Calculated properties

spinel ZnGa2O4 in Fd-3m, gap: G0W0; the Bethe-Salpeter equation (on r²SCAN's bands); binding energy of the lowest singlet exciton by the Bethe-Salpeter equation 0.249 eV; height of the first bright exciton above the lowest singlet 0.000 meV; separation of the lowest singlet from the first that isn't dark 0.000 meV